First-principles data

## W4MnFeB4 in P4/m
DFT-r2SCAN results
volume of the conventional unit cell: 105.7 Å³
number of formula units Z: 1

## CdXe3 in P63/mmc
r2SCAN+rVV10 results
unit-cell volume: 434.9 Å³
number of formula units Z: 2
volume per atom: 54.36 Å³

## CaI₂ in Fd3̄m
r2SCAN+rVV10 results
conventional cell volume: 1963 Å³
number of formula units Z: 16

## TlBiS₂ in R3̄m
RPBE results
volume of the unit cell (hexagonal axes, Z = 3): 350.9 Å³
volume per atom: 29.24 Å³

## ReC₂O₂I₂ in R3̄
r2SCAN+rVV10 results
unit cell volume (hexagonal axes): 1496 Å³
number of atoms in the cell: 63

## MgHgS₂ in Pmc2₁
DFT-PBEsol results
unit-cell volume: 191.0 Å³
number of atoms in the cell: 8

## perovskite LaScO₃
DFT-PBEsol results
unit cell volume: 262.1 Å³
number of atoms in the cell: 20

## MnS in I4̄m2
B3LYP results
cell volume V: 91.19 Å³
number of formula units Z: 2

## Sb₂(TeO₃)₃ in P2₁/c
DFT-HSE06 results
unit cell volume: 1123 Å³
number of atoms in the cell: 56

## SrHfF₆ in P2₁/c
DFT-r2SCAN results
cell volume (32 atoms): 512.3 Å³
volume per atom: 16.01 Å³

## HgVAl₄Se₈ in F4̄3m
PET-OMat-S (machine-learned potential) results
unit cell volume: 1287 Å³
number of formula units Z: 4
volume per atom: 22.98 Å³

## Na₄GaBr₅ in C2/m
DFT-r2SCAN results
unit cell volume: 543.1 Å³
number of formula units Z: 2
volume per atom: 27.16 Å³

## RbCdYCl6 in P312
r2SCAN-L results
unit cell volume (Z = 1): 285.5 Å³

## Ge₇Si in R3m
DFT-r2SCAN results
volume of the conventional unit cell (hexagonal axes, 24 atoms): 538.6 Å³

## La₂P₂SeS in Pnma
DFT-HSE06 results
conventional cell volume (24 atoms): 573.6 Å³

## K₃SeH in Pm3̄m
WC results
volume of the unit cell: 131.9 Å³
number of atoms in the cell: 5

## BaMg₁₁ in I4₁/amd
DFT-r2SCAN results
unit cell volume: 1248 Å³
number of formula units Z: 4

## PbAs₂Te₄ in C2/m
r2SCAN+rVV10 results
unit-cell volume (14 atoms): 439.5 Å³

## MgHfCu4Zn2 in P4/mmm
GAM results
conventional cell volume: 120.6 Å³
number of formula units Z: 1
volume per atom: 15.08 Å³

## Hf₆CuGa₂ in P6̄2m
DFT-r2SCAN results
unit cell volume: 173.5 Å³
number of formula units Z: 1

## Ni₃Cu₃Sn₂ in Pm
MACE-MPA-0 (machine-learned potential) results
unit-cell volume (Z = 1): 108.6 Å³

## LiC₂N₂Br in C2/m
WC results
volume of the unit cell (12 atoms): 194.7 Å³
volume per atom: 16.23 Å³

## La4BiSbAsTe in P-1
DFT-r2SCAN results
cell volume V: 542.7 Å³
number of atoms in the cell: 16

## MgAu₈Al₂ in P1̄
DFT-r2SCAN results
unit cell volume: 191.5 Å³
number of formula units Z: 1

## Tl2Mn2Cl7 in C2/m
r2SCAN+U+rVV10 results
unit cell volume: 553.3 Å³
number of formula units Z: 2

## Y8Ge3CTe4 in R-3m
r2SCAN+rVV10 results
volume of the conventional unit cell (hexagonal axes, 48 atoms): 1253 Å³

## Ga₃PAs₂ in I4̄m2
DFT-r2SCAN results
cell volume: 262.6 Å³
number of atoms in the cell: 12

## MnTiN₂ in P2/c
SCAN results
unit cell volume (8 atoms): 79.76 Å³
volume per atom: 9.970 Å³

## Li₂O in P4₂/mnm
rigid-ion Morse (force field) results
unit cell volume (6 atoms): 59.81 Å³
volume per atom: 9.968 Å³

## AuCuSn₈ in C222
MACE-MPA-0 (machine-learned potential) results
unit-cell volume (Z = 2): 508.5 Å³

## Co3BN3 in P4/mmm
DFT-PBEsol results
remark: not the ground state
unit cell volume (Z = 1): 58.43 Å³
volume per atom: 8.347 Å³

## Mn3Br5 in Pm
PBE+U results
cell volume V (16 atoms): 482.9 Å³
volume per atom: 30.18 Å³